First-principles data

crystal & space group & theory & result \\
\hline
Rb2NaGdH6 & Fm-3m & DFT-r2SCAN & ΔE vs. competing phases 104 meV/atom \\
Bi1 Ni1 O3 & P2$_{1}$/c, #14 & DFT-r2SCAN & ΔE vs. competing phases 87 meV/atom \\
At5 Ga1 Mg1 & C2/m, #12 & r2SCAN+rVV10 & ΔE vs. competing phases 8 meV/atom \\
Bi1 F7 Ru1 & P2$_{1}$/c, #14 & r2SCAN+rVV10 & ΔE vs. competing phases -8 meV/atom \\
Ag5 Al5 Be1 Mg1 Te12 & C2, #5 & HSEsol & ΔE vs. competing phases 11 meV/atom \\
Al2 Hf3 N5 & R3m, #160 & DFT-r2SCAN & ΔE vs. competing phases 149 meV/atom; total density of states (TDOS) at E$_{F}$ 0.24 per eV per atom \\